Computed values

Compound  Symmetry  System  Functional  Remark  Result
In₄CdAs₄Se  R3m  N atom occupying a Se lattice site (N_Se), growth conditions giving the lowest defect formation energy  r2SCAN+rVV10 with HSE06 band edges  -  formation energy ΔEf with the Fermi level at the center of the bandgap 2.31 eV
Sr7GeN6  Pbcn  Sb on Ge's site, in equilibrium with the phases into which the crystal would decompose  r2SCAN with HSE06 band edges  -  formation energy ΔEf with the Fermi level at the center of the bandgap 2.82 eV
Bi₂Pd₃S₂  I2₁3  -  r2SCAN+SOC  The undoped crystal's own electrons and holes change the coefficient by 10 μV/K or more up to 10²¹ per cm³ at 300 K, up to 10²¹ at 600 K and up to 10²¹ at 900 K, and the second set's often at heavier doping and lower temperature too. Those values, of which some even have their sign reversed, hang on the overlap, and on giving electrons and holes the same relaxation time. r2SCAN can close a real gap  undoped electrical conductivity over relaxation time at 300 K 150 ×10¹⁸ per Ω m s; undoped electrical conductivity over relaxation time at 600 K 150 ×10¹⁸ per Ω m s; undoped electrical conductivity over relaxation time at 900 K 150 ×10¹⁸ per Ω m s
Cs2CaFeI6  C2/m  -  r2SCAN+U+rVV10  -  E(VB) − E(VB−1) in the spin channel of the valence-band maximum 0.01 eV
La3Ga5SnO14  P321  -2% biaxial strain in the (0001) plane  HSE06  -  εzz (z normal to the (0001) plane) 1.502 %
C₁₂H₁₂MnN₁₀O₂  P2₁/c  -  r2SCAN+rVV10 shifted to the HSE06 gap  -  photon energy at which the direct absorption coefficient reaches 1 μm⁻¹ 4.97 eV; calculated absorption onset energy minus bandgap 1.80 eV; photon energy at which the direct absorption coefficient reaches 10 μm⁻¹ 5.18 eV; direct absorption coefficient at 589 nm 0.00 per μm; ideal solar cell efficiency η (thickness L = 0.5 μm, direct absorption) 0.6 %
NbTa2W3  Amm2  -  r²SCAN  -  resistivity ρ at 300 K 9 μΩ·cm
BaSi2-type BaGe₂  -  -  r²SCAN  -  distance between nearest germanium atoms 2.53 Å; nearest-neighbour bond length d(Ba–Ge) 3.41 Å
Ge-I  -  O–Al complex (Oᵢ–Al_Ge)  HSE06  -  pairing energy (p-type limit, EF = Ev, positive means attraction) 0.72 eV; pairing energy (EF = Ev + Eg/2, positive means attraction) 0.72 eV; pairing energy (n-type limit, EF = Ec, positive means attraction) 0.72 eV; pairing energy (neutral pair from neutral constituents, positive means attraction) 0.72 eV
NiCs₃O₂  P4₂/mnm  -  r²SCAN  -  formation energy from the elements -1.1 eV per atom
GaSe/HfNBr van der Waals heterostructure  -  -  r2SCAN+rVV10 with HSE06 band edges  this method failed a lab check: barrier for holes  valence band lineup (HfNBr measured from GaSe) -0.660 eV
AuTa₄C₂As  P6̄m2  biaxially strained by +1.6% in the (0001) plane  LDA (VWN)  -  DOS near EF (about ±0.2 eV) 0.320 states/eV per atom